According to MACE-MPA-0 (machine-learned potential), Mg3Cu2In [P4/mmm] (same cell size and shape as Mg3Au2In) has a lowest Γ-point phonon frequency excluding acoustic modes (imaginary reported as negative) of 55.13 1/cm.
At the DFT (r2SCAN) level, Cu2ZnGeSe2S2 [Fmm2] shows a frequency of the highest polar LO mode of 351 1/cm.
According to DFT (r2SCAN), KPaN2 [R-3m] has a convex hull distance ΔE_hull of 0.0 meV atom⁻¹, a crystal binding energy relative to isolated atoms of 5.61 eV per atom, a density ρ of 6.92 g cm⁻³ and a formation enthalpy with spin-orbit coupling of -1.433 eV per atom.
At the DFT (r2SCAN) level, CaRhSi5 [P4/mmm] (on the lattice of CaRhAl5) shows an electronic density of states near the Fermi level (within about 0.2 eV) of 0.293 states/eV per atom.
According to DFT (r2SCAN), CaScAs [I4/mmm] has a mean atomic volume of 24 Å3/atom.
According to r2SCAN + spin-orbit coupling, free carriers (electrons) in SrCuTeF [P4/nmm] has a peak relaxation-time-normalized power factor at 300 K with S at least 100 μV K⁻¹ in absolute value of 3.3 ×10¹⁰ W/(m K² s), a peak relaxation-time-normalized power factor at 600 K with S at least 100 μV K⁻¹ in absolute value of 9.1 ×10¹⁰ W/(m K² s) and a peak relaxation-time-normalized power factor at 900 K with S at least 100 μV K⁻¹ in absolute value of 38 ×10¹⁰ W/(m K² s).
According to hybrid DFT (HSE06), LaSb [P63/mmc] has a calculated VBM–CBM gap of 0.1 eV. Measurements on LaSb (NaCl type, Fm-3m) find a band gap of 0 eV (a metal, no gap).
At the DFT (r2SCAN) level, ErZrSb [I4/mmm] shows an unsigned quadrupole coupling constant (QCC) of Sb of 26.1 MHz and a maximum antimony nuclear quadrupole resonance (NQR) frequency of 7.82 MHz.